Within r2SCAN+U, NiRhBO5 (space group P-1, no. 2) is found to have a magnitude of the B quadrupole coupling constant of 0.182 MHz and a frequency of the uppermost B NQR line of 0.098 MHz.

Within r2SCAN+rVV10, BaLa2Se4 (space group I-42d, no. 122) (at 300 kelvin) is found to have a κL of 1.5 W m⁻¹ K⁻¹, a κ_lat without phonon-isotope scattering of 1.5 W m⁻¹ K⁻¹, a polycrystalline lattice thermal conductivity (100 nm grain size) of 1.2 W m⁻¹ K⁻¹, a lattice heat diffusivity of 1.0 mm²/s, a volumetric specific heat at constant volume of 1.42 MJ/(m³ K) and a heat-capacity-weighted relative anharmonic linewidth (% of phonon frequency) of 1.5.